Calculated properties

ZnCdGaNO2 (P21) was studied in r2SCAN, where its unit cell volume (Z = 2) equals 156.5 Å³. Ru2SeS3 (P21) was studied in r²SCAN+rVV10, where its unit cell volume equals 185.8 Å³ and its number of atoms in the cell equals 12. Within r2SCAN, rhombohedral Al₄C₃ (R-3m) is found to have a unit cell volume (hexagonal axes) of 240.7 Å³, a number of atoms in the cell of 21 and a volume per atom of 11.46 Å³. Within PET-OMat-S (machine-learned potential), Sr₂Pt₈SbP₁₁ (P1) is found to have a unit cell volume of 401.9 Å³, a number of atoms in the cell of 22 and a volume per atom of 18.27 Å³. MnCrSBr₂ (Cm) was studied in r²SCAN+rVV10, where its unit cell volume equals 223.5 Å³ and its number of atoms in the cell equals 10. AgSc₁₅O₁₆(SeO₃)₈ (P1) was studied in r2SCAN, where its unit cell volume (64 atoms) equals 862.7 Å³. Within r2SCAN, K2Si2O5 (C2/c) is found to have a unit cell volume of 1062 Å³, a number of formula units Z of 8 and a volume per atom of 14.75 Å³. Ba₂ZrN₂ (P-3m1) was studied in vdW-DF-cx, where its unit cell volume (Z = 1) equals 107.2 Å³. Within PET-OMAD-S (machine-learned potential), PbGe₇ (P3m1) is found to have a unit cell volume of 199.1 Å³, a number of atoms in the cell of 8 and a volume per atom of 24.89 Å³. KSnSb (P63mc) was studied in r2SCAN, where its unit cell volume (6 atoms) equals 220.9 Å³. Within PET-OMAD-S (machine-learned potential), CdPbPSb (R3m) is found to have a unit cell volume (hexagonal axes, Z = 3) of 377.1 Å³ and a volume per atom of 31.43 Å³. Within PBEsol, quartz (SiO₂) (P3₁21) is found to have a unit cell volume of 115.8 Å³, a number of atoms in the cell of 9 and a volume per atom of 12.86 Å³. CrB-type NiB was studied in LDA, where its unit cell volume equals 61.28 Å³, its number of atoms in the cell equals 8 and its volume per atom equals 7.660 Å³. Within r2SCAN, cubic BP is found to have a unit cell volume (Z = 4) of 93.36 Å³. Within PET-MAD-S 1.6 (machine-learned potential), LiBeN (P2₁/c) is found to have a unit cell volume (Z = 4) of 101.0 Å³. Within PBE, B2 RhGa (Pm-3m) is found to have a unit cell volume of 27.98 Å³ and a number of formula units Z of 1. CaAs₂ (I4₁22) was studied in r2SCAN, where its unit cell volume (12 atoms) equals 375.4 Å³ and its volume per atom equals 31.28 Å³. HfTi5N6 (P4/mmm) was studied in r2SCAN, where its unit cell volume (Z = 1) equals 119.1 Å³. K₂TeBr₄ (I4/mmm) was studied in PET-MAD-S 1.6 (machine-learned potential), where its unit cell volume (14 atoms) equals 505.3 Å³. Within HSE06, LiScNiSi (F-43m) is found to have a unit cell volume of 209.3 Å³ and a number of atoms in the cell of 16. SrZnO₂ (Pnma) was studied in r2SCAN, where its unit cell volume equals 221.2 Å³, its number of formula units Z equals 4 and its volume per atom equals 13.83 Å³. Within PBE, Mg₂AuIn₂ (I4/mmm) is found to have a unit cell volume of 223.9 Å³, a number of atoms in the cell of 10 and a volume per atom of 22.39 Å³. NaBiF₄ (R-3m) was studied in r2SCAN, where its unit cell volume (hexagonal axes, Z = 3) equals 266.8 Å³. Tl₂CoPdF₆ (P4/mmm) was studied in r²SCANh, where its unit cell volume equals 150.0 Å³ and its number of formula units Z equals 1.